| Compound | Symmetry | Method | Shortest Ga–Se bond length [Å] | Shortest Mn–Se bond length [Å] |
|---|---|---|---|---|
| Mn₂Ga₂Se₅ | P3̄m1 | r²SCAN+rVV10 | 2.32 | 2.62 |